crystal	space group	method	result
Ce2TiPdAs2O2	P-4m2	DFT-r2SCAN	Ce–O nearest-neighbor distance 2.36 angstrom; Pd–As nearest-neighbor distance 2.54 angstrom; Ti–As nearest-neighbor distance 2.54 angstrom
V12NiGa3	Pmmm	DFT-r2SCAN	V–V nearest-neighbor distance 2.21 angstrom; V–Ni nearest-neighbor distance 2.61 angstrom; V–Ga nearest-neighbor distance 2.62 angstrom
aurivilliusite (Hg2OI)	-	r2SCAN+rVV10	Hg–O nearest-neighbor distance 2.13 angstrom; Hg–I nearest-neighbor distance 3.07 angstrom
Ba3Mg4Au4	Immm	DFT-r2SCAN	Mg–Au nearest-neighbor distance 2.84 angstrom; Ba–Au nearest-neighbor distance 3.28 angstrom
NiV9O15	P-1	r2SCAN+U	V–O nearest-neighbor distance 1.89 angstrom; Ni–O nearest-neighbor distance 2.01 angstrom
ZrCoZn4	Pmma	DFT-r2SCAN	Co–Zn nearest-neighbor distance 2.32 angstrom; Zr–Co nearest-neighbor distance 2.42 angstrom; Zn–Zn nearest-neighbor distance 2.54 angstrom
NaSnVCl6	P-31c	r2SCAN+U+rVV10	V–Cl nearest-neighbor distance 2.40 angstrom; Na–Cl nearest-neighbor distance 2.71 angstrom; Sn–Cl nearest-neighbor distance 2.84 angstrom
Ti8Ga4CN3	P-3m1	DFT-r2SCAN	Ti–N nearest-neighbor distance 2.08 angstrom; Ti–C nearest-neighbor distance 2.09 angstrom; Ti–Ga nearest-neighbor distance 2.77 angstrom
Sr2Ca2P2O	I4/mmm	DFT-r2SCAN	Ca–O nearest-neighbor distance 2.28 angstrom; Sr–O nearest-neighbor distance 2.71 angstrom; Ca–P nearest-neighbor distance 3.08 angstrom
ZrCoNi4	F-43m	DFT-r2SCAN	Ni–Ni nearest-neighbor distance 2.34 angstrom; Co–Ni nearest-neighbor distance 2.76 angstrom; Zr–Ni nearest-neighbor distance 2.77 angstrom
Rb2TlScF6	R-3	DFT-r2SCAN	Sc–F nearest-neighbor distance 2.02 angstrom; Tl–F nearest-neighbor distance 2.70 angstrom; Rb–F nearest-neighbor distance 2.81 angstrom
LiCr2TiO6	P1	r2SCAN+U	Cr–O nearest-neighbor distance 1.82 angstrom; Ti–O nearest-neighbor distance 1.85 angstrom; Li–O nearest-neighbor distance 1.99 angstrom
Sr2ZnTiS5	Cmc21	DFT-r2SCAN	Zn–S nearest-neighbor distance 2.24 angstrom; Ti–S nearest-neighbor distance 2.34 angstrom; Sr–S nearest-neighbor distance 2.92 angstrom
NaAmO2	I41/amd	DFT-r2SCAN	Am–O nearest-neighbor distance 2.34 angstrom; Na–O nearest-neighbor distance 2.38 angstrom
Rb2AuBrF8	Immm	DFT-r2SCAN	Br–F nearest-neighbor distance 1.91 angstrom; Au–F nearest-neighbor distance 1.93 angstrom; Rb–F nearest-neighbor distance 2.79 angstrom
MgTi2NiIr2Al2	P-4m2	DFT-r2SCAN	Ir–Al nearest-neighbor distance 2.61 angstrom; Ni–Al nearest-neighbor distance 2.61 angstrom; Ti–Ir nearest-neighbor distance 2.62 angstrom; Ti–Ni nearest-neighbor distance 2.62 angstrom; Mg–Ti nearest-neighbor distance 2.68 angstrom
CrPSe2S2	C2/m	r2SCAN+rVV10	P–S nearest-neighbor distance 2.03 angstrom; P–Se nearest-neighbor distance 2.24 angstrom; Cr–S nearest-neighbor distance 2.40 angstrom
Y2Pd5Zn5	Pmmm	DFT-r2SCAN	Zn–Zn nearest-neighbor distance 2.58 angstrom; Pd–Zn nearest-neighbor distance 2.60 angstrom; Y–Pd nearest-neighbor distance 2.91 angstrom
Pd5AlSb	P4/mmm	DFT-r2SCAN	Pd–Al nearest-neighbor distance 2.50 angstrom; Pd–Pd nearest-neighbor distance 2.83 angstrom; Pd–Sb nearest-neighbor distance 2.83 angstrom
Ba3PtP	P2_1/c	r2SCAN+rVV10	Ba–Pt nearest-neighbor distance 3.13 angstrom; Ba–P nearest-neighbor distance 3.20 angstrom
pyrochlore manganese pyroantimonate	-	r2SCAN+U	Sb–O nearest-neighbor distance 1.96 angstrom; Mn–O nearest-neighbor distance 2.20 angstrom
Na3I2Br	I4/mmm	r2SCAN+rVV10	Na–Br nearest-neighbor distance 2.96 angstrom; Na–I nearest-neighbor distance 3.11 angstrom
Ba6Au5Ge	Cmmm	DFT-r2SCAN	Ba–Ge nearest-neighbor distance 3.43 angstrom; Ba–Au nearest-neighbor distance 3.45 angstrom
NaHoCr2O8	I-4m2	DFT-r2SCAN	Cr–O nearest-neighbor distance 1.64 angstrom; Ho–O nearest-neighbor distance 2.30 angstrom; Na–O nearest-neighbor distance 2.35 angstrom
LiAgF6	R-3	DFT-r2SCAN	Ag–F nearest-neighbor distance 1.89 angstrom; Li–F nearest-neighbor distance 2.02 angstrom
C10H17Cl3CuN4O	P-1	r2SCAN+rVV10	H–Cl nearest-neighbor distance 2.10 angstrom; Cu–Cl nearest-neighbor distance 2.27 angstrom
Sr3LaMg4	P4/mmm	DFT-r2SCAN	La–Mg nearest-neighbor distance 3.47 angstrom; Sr–Mg nearest-neighbor distance 3.60 angstrom
marcasite-type NiSe2	Pnnm	DFT-r2SCAN	Se–Se nearest-neighbor distance 2.40 angstrom; Ni–Se nearest-neighbor distance 2.50 angstrom
LiTa6O15	Pmc2_1	DFT-r2SCAN	Ta–O nearest-neighbor distance 1.85 angstrom; Li–O nearest-neighbor distance 1.98 angstrom
KOsCl6	C2/c	r2SCAN+rVV10	Os–Cl nearest-neighbor distance 2.30 angstrom; K–Cl nearest-neighbor distance 3.18 angstrom
HfWAl6	P4/mmm	DFT-r2SCAN	Al–Al nearest-neighbor distance 2.72 angstrom; Hf–Al nearest-neighbor distance 2.72 angstrom; W–Al nearest-neighbor distance 2.72 angstrom
TlUCl5	C2/c	r2SCAN+U	U–Cl nearest-neighbor distance 2.57 angstrom; Tl–Cl nearest-neighbor distance 3.22 angstrom